DFT results

AlCrGdB6 [No. 44] by PBE → unit cell volume (18 atoms) 171.7 Å³
Mo3ZrN4 [No. 10] by PET-MAD-S 1.6 (machine-learned potential) → unit cell volume (Z = 1) 84.50 Å³
Ta6Ca4O19 [No. 197] by r2SCAN → unit cell volume 793.4 Å³, number of formula units Z 2
GaLa2O2 [No. 139] by MACE-MPA-0 (machine-learned potential) → unit cell volume (10 atoms) 227.2 Å³